compound & symmetry & system & functional & remark & result \\
\hline
monoclinic BaY$_2$CoO$_5$ & P2$_1$/c, #14 & - & r2SCAN+U & - & modulus of rigidity 63 GPa; tensile modulus 164 GPa \\
orthorhombic Y$_2$AlGe$_3$ & Pnma, #62 & (1 0 1) face, top layer Y, then Y and Ge & r2SCAN meta-GGA & - & outward displacement of the outermost Y atoms relative to the slab centre -0.33 Å \\
triclinic Yb$_4$Hf$_3$O$_{12}$ & P-1, #2 & - & r2SCAN meta-GGA & - & E$_{hull}$ 0.0 meV per atom; cohesive energy per atom 6.88 eV atom⁻¹; calculated density 9.76 g/cm^3; formation enthalpy with spin-orbit coupling -3.677 eV atom⁻¹ \\
monoclinic La$_2$Pt$_2$Ga & C2/c, #15 & - & r2SCAN meta-GGA & - & La 5d contribution to N(E$_F$) in states per eV per La atom 0.77; La 4f contribution to N(E$_F$) in states per eV per La atom 0.092; Pt 5d contribution to N(E$_F$) in states per eV per Pt atom 0.19; Ga 4s contribution to N(E$_F$) in states per eV per Ga atom 0.037; Ga 4p contribution to N(E$_F$) in states per eV per Ga atom 0.52 \\
monoclinic Ca$_3$Ta$_2$O$_8$ & C2/c, #15 & electrons in the conduction band & r2SCAN with spin–orbit coupling & The electrons are so heavy that they may hop rather than move in bands, which the calculation assumes & Seebeck coefficient α for a doping density of 1e+18/cm³ at 300 K -736 uV/K; Seebeck coefficient α for a doping density of 1e+19/cm³ at 300 K -537 uV/K; Seebeck coefficient α for a doping density of 1e+20/cm³ at 300 K -340 uV/K; Seebeck coefficient α for a doping density of 1e+21/cm³ at 300 K -152 uV/K \\
monoclinic Ba$_3$Al$_2$In$_4$ & C2/m, #12 & on the lattice of Sr3Al2In4 & GGA-PBEsol & - & avg. NN distance r$_{NN}$ 2.960 Å; Ba-site bond distance averaged over the first neighbor shell 3.531 Å \\
tetragonal Hf$_2$N$_2$O & I4/mmm, #139 & - & GGA-PBEsol & - & average volume per atom 17.1 Å³/atom \\
H as an interstitial at the interface of TiN(001) on In0.5Ga0.5As(001) & - & 1.44×10¹⁴ per cm² & r2SCAN meta-GGA & the Fermi level reaches a band edge; an idealized interface; this method failed its lab check on Si and Ge & electron Schottky barrier height 0.02 eV; hole barrier height 0.27 eV \\
tetragonal NbF$_4$ & I4/mmm, #139 & - & r2SCAN+rVV10 & - & root-mean-square displacement of Nb along one axis at 0 K 0.036 Å; root-mean-square displacement of F along one axis at 0 K 0.070 Å \\
AgZn2GaS4 & Pmn21 & temperature: 300 & Boltzmann equation in the hybrid HSE06 & - & orientation-averaged phonon thermal conductivity at 300 K calculated with the HSE06 hybrid functional 5.28 W/m-K; HSE06 Boltzmann-transport lattice thermal conductivity κ$_l$ along the poorest-conducting direction at 300 K 5.21 W/m-K; lattice thermal conductivity anisotropy ratio κ$_{max}$/κ$_{min}$ at 300 K (BTE, HSE06) 1.04; mean frequency-normalised phonon linewidth at 300 K from HSE06 Boltzmann transport 1.88 %; fractional contribution of the wave-like channel to κ$_{ph}$ at T = 300 K (BTE, HSE06 force constants) 2.35 % \\
2H-AgCoO$_2$ & P6$_3$/mmc, #194 & O$_\text{i}$, in the growth that favours it most & r2SCAN with HSE06 band edges & further charges may be stable & defect formation energy E^f for a mid-gap Fermi level 3.46 eV \\
monoclinic Y$_2$Mn$_2$Si$_2$C & C2/m, #12 & (0 0 1) face, top layer Si, then Y & r2SCAN meta-GGA & - & specific surface energy 1.31 J m⁻² \\